Computed values

In7N3As3Sb (No. 44), -1.6% [001] uniaxial strain by DFT-HSE06 -> calculated bandgap energy 0.00 eV
Rb2MnCl6 (No. 225) by DFT-HSE06 -> calculated bandgap energy 2.02 eV